| Compound | Symmetry | Theory | Result |
|---|---|---|---|
| NbTi2Si2C5 | P3m1 | HSE06 hybrid DFT | volume of the unit cell 121.1 Å³; number of formula units Z 1 |
| tetragonal BeCu2S2 | #139 | DFT (PBEsol) | volume of the unit cell 140.0 Å³; number of formula units Z 2 |
| NaBF4 | I41/a | r2SCAN meta-GGA | volume of the unit cell 254.9 Å³; number of atoms in the cell 24 |
| cubic HfMnRhNi | #216 | PET-OMat-S (machine-learned potential) | volume of the unit cell 240.9 Å³; number of atoms in the cell 16 |
| orthorhombic NbNiC | #51 | DFT (PBE) | volume of the unit cell (Z = 6) 196.2 Å³ |
| rhombohedral ZnAl2S4 (zinc thioaluminate) | #160 | MACE-MPA-0+D3(BJ) (machine-learned potential) | volume of the unit cell (hexagonal axes, Z = 6) 803.8 Å³; volume per atom 19.14 Å³ |
| orthorhombic Rb2KFeF5 | #46 | r2SCAN+U | volume of the unit cell (36 atoms) 653.4 Å³ |
| Cd2Be2STe3 | P3m1 | DFT (PBEsol) | volume of the unit cell 205.4 Å³; number of formula units Z 1 |
| ZnFeOCl3 | P21 | r2SCAN+U+rVV10 | volume of the unit cell (24 atoms) 548.2 Å³; volume per atom 22.84 Å³ |
| tetragonal HfO2 (hafnia) | #137 | r2SCAN meta-GGA | volume of the unit cell (6 atoms) 66.55 Å³ |
| IrPdNi2Si4 | Pm | RPBE | volume of the unit cell (Z = 1) 110.8 Å³ |
| monoclinic Ag2ZnSi2 | #12 | DFT-LDA | volume of the unit cell (Z = 2) 170.0 Å³; volume per atom 17.00 Å³ |
| tetragonal NbIr2Cu | #139 | r2SCAN meta-GGA | volume of the unit cell 115.7 Å³; number of atoms in the cell 8 |
| rhombohedral Sc4Rh3Pd | #166 | r2SCAN meta-GGA | volume of the unit cell (hexagonal axes) 404.6 Å³; number of atoms in the cell 24; volume per atom 16.86 Å³ |
| tetragonal Cs2LiAuF6 | #139 | r2SCAN meta-GGA | volume of the unit cell 349.7 Å³; number of formula units Z 2; volume per atom 17.49 Å³ |
| cubic BaRaZrSnO6 | #216 | MS0 | volume of the unit cell (40 atoms) 588.3 Å³ |
| simple cubic bismuth | #221 | PET-OMAD-S (machine-learned potential) | volume of the unit cell (1 atom) 33.33 Å³; volume per atom 33.33 Å³ |
| antifluorite distrontium silicide | - | r2SCAN meta-GGA | volume of the unit cell 443.5 Å³; number of formula units Z 4; volume per atom 36.96 Å³ |
| tetragonal Li5Sc4TiIr4InSn5 | #82 | r2SCAN meta-GGA | volume of the unit cell (Z = 2) 685.6 Å³ |
| orthorhombic Tb3As2S | #71 | r2SCAN+rVV10 | volume of the unit cell (Z = 2) 280.7 Å³ |
| scheelite-type barium tungstate | #88 | HSE06+D3 | volume of the unit cell (24 atoms) 392.9 Å³ |
| In3AlGaAsSb4 | Cm | PET-MAD-S 1.6 (machine-learned potential) | volume of the unit cell (20 atoms) 620.9 Å³ |
| NaScF4 | P-6 | r2SCAN meta-GGA | volume of the unit cell 189.2 Å³; number of atoms in the cell 18 |
| orthorhombic VW | #65 | SevenNet-0 (machine-learned potential) | volume of the unit cell (Z = 2) 59.55 Å³ |